Simulation summary

tetragonal Nb2RhPt (I4/mmm), (112) surface plane, Nb2RhPt-terminated, with Nb2RhPt beneath by r²SCAN -> outward shift δz of outer Nb atoms with respect to mid-slab -0.07 Å, outward shift δz of outer Rh atoms with respect to mid-slab -0.09 Å, outward shift δz of outer Pt atoms with respect to mid-slab -0.04 Å
rhombohedral BaNb2O3(PO4)2 (R-3c), (01-114) surface plane, O-terminated, with a half-occupied layer of O and O beneath by r²SCAN -> outward shift δz of outer O atoms with respect to mid-slab -0.26 Å